Computed values

CaFe2Cl8 (C2/c, no. 15) by HSE06 → largest sphere-integrated Fe moment magnitude 3.91 μ_B, largest sphere-integrated Cl moment magnitude 0.19 μ_B
Ga2Al3O8 (C2/m) by HSE06 → largest sphere-integrated O moment magnitude 0.19 μ_B
Ba7Sc7F34 (C2/m, no. 12) by HSE06 → largest sphere-integrated Sc moment magnitude 0.49 μ_B
AgS2O6F2 (P21/c) by HSE06 → largest sphere-integrated Ag moment magnitude 0.58 μ_B
Fe3Sb(PO4)4 (Pm, no. 6) by HSE06 → largest sphere-integrated Fe moment magnitude 4.02 μ_B, largest sphere-integrated Sb moment magnitude 0.16 μ_B, largest sphere-integrated O moment magnitude 0.12 μ_B
ScTiCo2Sb2 (Pmn21) by HSE06 → largest sphere-integrated Co moment magnitude 1.27 μ_B, largest sphere-integrated Ti moment magnitude 0.76 μ_B, largest sphere-integrated Sc moment magnitude 0.14 μ_B
K2NaCu2Cl6 (C2/m) by HSE06 → largest sphere-integrated Cu moment magnitude 0.35 μ_B
AgZrF6 (P-1) by HSE06 → largest sphere-integrated Ag moment magnitude 0.68 μ_B
BaSbTeO6 (P312, no. 149) by HSE06 → largest sphere-integrated Te moment magnitude 0.14 μ_B, largest sphere-integrated O moment magnitude 0.12 μ_B
Rb2RhSe2 (Immm) by HSE06 → largest sphere-integrated Rh moment magnitude 0.69 μ_B
CaLaFeSnO6 (Pc, no. 7) by HSE06 → largest sphere-integrated Fe moment magnitude 4.05 μ_B
NbSeS (P-6m2, no. 187) by HSE06 → largest sphere-integrated Nb moment magnitude 0.58 μ_B